Computed values

HfNbC2 (space group P4/mmm) | PBEsol | unit-cell volume (Z = 1): 46.22 Å³
K3RbCdP2 (space group R3m) | PET-OMat-S (machine-learned potential) | unit-cell volume (hexagonal axes, 21 atoms): 800.7 Å³
WMn2InB4 (space group Pmmm) | r2SCAN (remark: doubtful) | unit-cell volume (8 atoms): 80.91 Å³
MgZnO2 (space group Pm) | rigid-ion Morse (force field) | unit-cell volume: 111.4 Å³ | number of formula units Z: 3 | volume per atom: 9.287 Å³
In4NP2As (space group Amm2) | PET-OMAD-S (machine-learned potential) | unit-cell volume (Z = 2): 373.3 Å³
InGaAs2 (space group P3m1) | r2SCAN | unit-cell volume: 102.4 Å³ | number of formula units Z: 1
lithium imide (space group Pnma) | r²SCAN+rVV10 | unit-cell volume: 130.2 Å³ | number of formula units Z: 4
TlTeS (space group P1) | MS1 | unit-cell volume (Z = 2): 196.8 Å³ | volume per atom: 32.79 Å³